First-principles data

## ordered Cu2Si0.5Ge0.5S2Te in Cm, monoclinic
HSE06 results
theoretical E_g: 1.1 eV

## Cd2CuAgF8 in P-1, triclinic
r2SCAN+U results
E_above_hull: 31 meV/atom
D_calc: 5.88 g/cm³

## Bi2SnCa2 in P63/mmc, hexagonal
r2SCAN+rVV10 results
N(E_F) including spin-orbit coupling: 0.14 per eV per atom

## palladium monoselenide in P42/m, tetragonal, for T = 300 K
r²SCAN results
intragranular κ_lat along the a axis (grain size 100 nm): 5.1 W/m·K
lattice contribution to the thermal conductivity along b within one grain of size 100 nm: 5.1 W/m·K
intragrain lattice thermal conductivity along c for a grain size of 100 nm: 3.5 W/m·K

## Zr2TiNi in P4mm
r²SCAN results
NN Ti–Ni separation: 2.55 Å
NN Zr–Ni separation: 2.86 Å
NN Zr–Ti separation: 3.00 Å

## SnCuEr3S7 in P63, hexagonal, magnesium at the copper position (Mg_Cu)
HSE06 results
remark: 4f levels left out
transition level ε(1+/1-) measured from the VBM: 2.09 eV
transition level ε(1+/1-) measured down from the CBM: 0.40 eV

## ordered In0.25Al0.75P in P-4m2, tetragonal, under 0.5 GPa
GW (G0W0@HSE06) results
theoretical E_g: 2.5 eV

## Mn3Cs2S4 in Ibam, orthorhombic
r2SCAN+rVV10 results
Cs-site V_zz: -4.64 ×10²¹ V/m²
EFG asymmetry (Cs): 0.58
Cs quadrupolar coupling magnitude: 0.385 MHz
highest pure quadrupole resonance frequency of cesium: 0.079 MHz
S-site V_zz: -2.55 ×10²¹ V/m²
EFG asymmetry (S): 0.43